First-principles data

[r2SCAN+U] CsCu₃O₂ [P3̄m1, no. 164], temperature: 300: lattice thermal conductivity along c at 300 K by the Boltzmann equation in r2SCAN+U = 0.48 W/(m K)